Computed values

Formula	Space group	System	Functional	Remark	Result
cubic CoNi3Se4	P-43m	-	PBEsol+DMFT	-	largest lasting moment of a d shell in the paramagnet 0.481 μB; largest instantaneous moment of a d shell 1.567 μB; mass enhancement of the quasiparticles 1.476
SrGe0.5Nb0.5O3	Pm-3m	disordered solid solution	r²SCAN	-	mixing energy 15.1 meV/atom; interaction parameter 0.303 eV per shared site; net spin moment 0.07 μB/atom; density 5.88 g/cm³; volume above Vegard's law 2.4 %
VPdPt14	P4/mmm	-	r²SCAN	-	formation energy -0.15 eV/atom
triclinic NiU3O10	P-1	-	r2SCAN+U	-	formation energy -2.90 eV/atom
cubic CsNa2Bi	Fm-3m	-	SOGGA	-	longitudinal speed of sound in a polycrystal 2.469 km/s; transverse speed of sound in a polycrystal 1.399 km/s; elastic Debye temperature 144.2 K
melt-quenched amorphous La2Si2O7	-	As_Si center, site-averaged	r²SCAN	the same calculation in HSE06 failed its lab check; a learned potential made the glass	transition level above valence band (+1/0) 2.72 eV; transition level above valence band (0/-1) 1.28 eV; transition level above valence band (+1/-1) 2.00 eV
orthorhombic Cs2Li2NiPdSe4	Pmm2	-	HSE	-	volume 30.2 Å³/atom
tetragonal VAu4	I4/m	-	r²SCAN	-	electrons per atom (filled shells, V 3d) 3.8; band centre from the Fermi level (filled shells, V 3d) -1.50 eV; electrons per atom (filled shells, Au 5d) 9.7; band centre from the Fermi level (filled shells, Au 5d) -4.73 eV